Calculated properties

DFT-r2SCAN predicts that Pd5GeSb (P4/mmm) has an avg. Bader charge (Pd) of -0.22 e, an avg. Bader charge (Ge) of 0.51 e and an avg. Bader charge (Sb) of 0.57 e.

DFT-r2SCAN predicts that Zr3Ti2Au3 (P63/mcm) has a magnitude of C_Q(Ti) of 12.6 MHz and a highest pure quadrupole resonance frequency of titanium of 2.69 MHz.

r²SCAN+rVV10 and r²SCAN gives MgBe2Te3 (Cc) a frequency of the strongest Raman-active phonon of 130 cm-1, an area % of the strongest Raman peak of 21, an absolute Raman scattering efficiency of the strongest line of 160 ×10⁻⁹ per cm per sr, a Raman scattering efficiency integrated over the whole spectrum of 780 ×10⁻⁹ per cm per sr and a Tr(ε_∞)/3 of 6.28.

DFT-r2SCAN predicts that YScCu2Si2 (P-3m1) has a lightness in the CIE L*a*b* color space of 75, a CIELAB a* of 4, a color parameter b* of 14 and a C* (CIELAB color) of 14.